Q: What does r2SCAN + spin-orbit coupling give for InSbSe2 [R-3m] (remark: The undoped crystal's own electrons and holes change the coefficient by 10 μV/K or more up to 10²⁰ per cm³ at 300 K, up to 10²⁰ at 600 K and up to 10²⁰ at 900 K, and the second set's often at heavier doping and lower temperature too. Those values hang on the overlap, and on giving electrons and holes the same relaxation time. r2SCAN can close a real gap. HSE06 gives these bands no gap)?
A: The thermoelectric power of the undoped crystal at 300 K is 3 μV K⁻¹, the thermoelectric power of the undoped crystal at 600 K is 25 μV K⁻¹ and the thermoelectric power of the undoped crystal at 900 K is 31 μV K⁻¹.

Task: estimate the r2SCAN+rVV10 result for orthorhombic Ba2MnAlS5 [Cmc21, no. 36].
Answer: E_hull 82 meV/atom, crystal binding energy relative to isolated atoms 4.71 eV atom⁻¹ and density 3.93 g cm⁻³

Task: estimate the r2SCAN+rVV10 result for Pa-3 RuSe2(100) with an I41/amd YSi2(001) overlayer (remark: this method failed a lab check: work of separation).
Answer: work per unit area to separate the interface into two free surfaces 1.62 J/m²

Q: What does r2SCAN give for 4H-SiC(000-1) covered by AuAl2?
A: The interface energy per unit area is 2.03 J/m².

Task: estimate the r2SCAN+rVV10 result for Al(111)/corundum-structured Al2O3(11−20) (remark: this method failed a lab check: a work of adhesion's change between two substrates).
Answer: reversible work per unit area to separate the interface into two free surfaces 1.07 J/m², work of adhesion (limited to the metal's work of cohesion) 1.07 J/m² and angle of contact 87.7 deg
As measured, Al on Al2O3 has a work of adhesion of 0.95 J/m² (liquid metal, at metal's melting point).

Task: estimate the HSE06 result for hexagonal W4Ni3 [P6/mmm, no. 191] (at the lattice parameters of Ta4Ni3).
Answer: electronic density of states near the Fermi level (within about 0.2 eV) 0.863 states/eV per atom

Q: What does r2SCAN give for orthorhombic GaO [Imm2, no. 44]?
A: The modulus of elasticity in shear is 44 GPa and the modulus of elasticity in tension is 110 GPa.

Task: estimate the HSE06 result for rhombohedral ZnZrF6 [R-3, no. 148] ([0001] axis strained uniaxially by -0.8%).
Answer: computed band gap 8.76 eV